With DFT-PBE, we obtain for CoIr₂Si₆ (I4/mmm) a unit-cell volume (18 atoms) of 263.9 Å³.

Calculations on Pb₂GeSi₅ (P3m1) with hybrid DFT (HSE06) yield a cell volume V of 198.2 Å³, a number of formula units Z of 1 and a volume per atom of 24.77 Å³.

Calculations on RhCu (P3m1) with DFT-PBEsol yield a cell volume (4 atoms) of 50.62 Å³.

With AM05, we obtain for CdCuO₂ (P4/mmm) a volume of the unit cell (Z = 1) of 45.27 Å³ and a volume per atom of 11.32 Å³.

Calculations on PbSrHf2O6 (Pmm2) with DFT-PBE yield a conventional cell volume (10 atoms) of 145.4 Å³ and a volume per atom of 14.54 Å³.

With MACE-MPA-0 (machine-learned potential), we obtain for CoCuNi₂ (P2/m) a volume of the unit cell of 89.16 Å³ and a number of formula units Z of 2.

Calculations on Cs(NH₃)₂Cl (C2/c) with r2SCAN+rVV10 yield a volume of the conventional unit cell of 524.8 Å³ and a number of formula units Z of 4.

Calculations on silver(II) oxide (P4₂/mmc) with r2SCAN+D4 yield a unit cell volume of 57.41 Å³ and a number of formula units Z of 2.